At the r2SCAN level, ZrAgInSn [No. 47] shows a shear modulus of 39.2 GPa, a Young's modulus of 103 GPa, a Poisson ratio of 0.32, a density of 8.56 g/cm³, a hydrostatic bulk modulus of 94.7 GPa and a universal anisotropy index of 0.27.
At the r2SCAN level, Ta6Mo12Ga5AlB24 [No. 189] shows a shear modulus of 157.9 GPa and a Young's modulus of 390 GPa.
At the r2SCAN+U+rVV10 level, NaNi4(CO3)3(OH)3·3H2O [P63] shows a shear modulus of 38.5 GPa, a Young's modulus of 97.6 GPa, a Poisson ratio of 0.27, a density of 3.26 g/cm³, a hydrostatic bulk modulus of 70.4 GPa and a universal anisotropy index of 0.13. As measured, it has a density of 3.18 g/cm³ (kambaldaite).
At the r2SCAN level, Ba5Ag4Zn [No. 123] shows a shear modulus of 12.4 GPa, a Young's modulus of 31.8 GPa, a Poisson ratio of 0.29, a density of 5.79 g/cm³, a hydrostatic bulk modulus of 25.1 GPa and a universal anisotropy index of 0.00.